Compound, Symmetry, System, Functional, Remark, CBM depth below vacuum [eV]
(101) tetragonal ScIn(AsO₄)₂ surface, I-4m2, "terminated by In over 2 O, from the bulk band edges", HSE06, -, 3.23
(11-1) triclinic C₁₂H₈Hg₂I₄N₆ surface, P-1, "terminated by I (out of HgNI) over Hg (out of HgNI), I, H (out of CH₃), CH₂ (out of CH₃) and 2 C, from the bulk band edges", r2SCAN+rVV10, -, 4.85
monoclinic ordered WSe₀.₅Te₁.₅, Cm, "2D slab, 1 layer thick", r2SCAN+SOC, doubtful, 3.51
(010) orthorhombic ordered Mg₀.₂₅Hg₀.₇₅Te surface, Pmn2₁, "terminated by Hg₂Te₂ over MgHgTe₂, from the bulk band edges", HSE06, -, 4.75